DFT results

DFT-r2SCAN predicts that the (110) surface of TlFe2Cl6 [C2/c] has a surface energy of 0.1 J/m².
DFT-r2SCAN gives the Na6Be8O11 (100) surface [P-1] (outermost layer 2 Be, subsurface Be) a surface energy of 0.9 J/m².